| formula | symmetry | functional | result |
|---|---|---|---|
| PbHSe | P21/c | r2SCAN+rVV10 | band centre from the valence band top (filled shells, Se 4p) -1.93 eV |
| K6EuBr8 | No. 225 | r2SCAN+rVV10 | band centre from the valence band top (filled shells, Br 4p) -4.48 eV |
| KNaSnS3 | No. 63 | r2SCAN+rVV10 | band centre from the valence band top (filled shells, S 3p) -1.81 eV |
| CsLiSnCl4 | P21/m | r2SCAN+rVV10 | band centre from the valence band top (filled shells, Cl 3p) -2.02 eV |
| demicheleite-(Br) (BiSBr) | - | r2SCAN+rVV10 | band centre from the valence band top (filled shells, Br 4p) -1.65 eV |
| ZnSiAsP | No. 9 | r²SCAN | band centre from the valence band top (filled shells, As 4p) -2.97 eV; electrons per atom (filled shells, P 3p) 4.1; band centre from the valence band top (filled shells, P 3p) -3.39 eV |
| LiCuGa2S4 | No. 82 | r²SCAN | band centre from the valence band top (filled shells, S 3p) -3.39 eV |
| K4InI5 | No. 166 | r2SCAN+rVV10 | band centre from the valence band top (filled shells, I 5p) -1.63 eV |
| La6HgGe2S14 | No. 143 | r²SCAN | band centre from the valence band top (filled shells, Ge 4s) -10.01 eV; electrons per atom (filled shells, Ge 4p) 2.2; electrons per atom (filled shells, S 3p) 4.7; band centre from the valence band top (filled shells, S 3p) -2.09 eV |
| Na2AgSnBr5 | Cmc21 | r2SCAN+rVV10 | band centre from the valence band top (filled shells, Br 4p) -2.68 eV |
| CsLuCoSe3 | No. 63 | r2SCAN+rVV10 | band centre from the valence band top (filled shells, Co 3d) -2.49 eV; electrons per atom (filled shells, Se 4p) 4.8; band centre from the valence band top (filled shells, Se 4p) -2.37 eV |
| Rb2HgUCl6 | No. 11 | r2SCAN+rVV10 | band centre from the valence band top (filled shells, U 5f) -0.96 eV; electrons per atom (filled shells, Cl 3p) 5.4; band centre from the valence band top (filled shells, Cl 3p) -3.31 eV |